DFT results

When NaCdIn (P-6m2, hexagonal) is calculated with r2SCAN, the volume of the unit cell (3 atoms) is 74.58 Å³.

When gamma-cuprous bromide is calculated with PBE, the volume of the unit cell (Z = 4) is 187.5 Å³.

When BeZnSn2Sb4 (I-42m, tetragonal) is calculated with r2SCAN, the volume of the unit cell (16 atoms) is 478.4 Å³.

We ran r2SCAN on Au2CaGeSe2Te2 (C2, monoclinic) (remark: doubtful: the cells may differ in a second way, such as a distortion that only some of them made, so their differences needn't come from the stated change) and found that its volume of the unit cell (Z = 2) is 482.8 Å³ and its volume per atom is 30.18 Å³.